DFT-LDA run on Al3P2As in Imm2 finished: unit-cell volume (Z = 2) = 250.7 Å³, volume per atom = 20.89 Å³
r2SCAN+D3(BJ) run on C2H5N3O3 in Cc finished: unit-cell volume = 419.9 Å³, number of formula units Z = 4
HSE06 hybrid DFT run on calcium pyroniobate (Ca2Nb2O7) in P2_1 finished: cell volume V (Z = 4) = 559.7 Å³
MACE-MPA-0+D3(BJ) (machine-learned potential) run on HfSn3S4Se4 in Cm finished: conventional cell volume (24 atoms) = 565.1 Å³
r2SCANh run on ZnTiMoO6 in P3 finished: volume of the conventional unit cell = 98.10 Å³, number of atoms in the cell = 9
r2SCAN meta-GGA run on AgRhIr2 in Pmm2 finished: cell volume (Z = 1) = 59.04 Å³, volume per atom = 14.76 Å³
r2SCANh run on Li2S in Pnma finished: unit-cell volume (Z = 4) = 172.2 Å³
r2SCAN meta-GGA run on Pd5Sn2 in P4/mmm finished: cell volume = 121.1 Å³, number of atoms in the cell = 7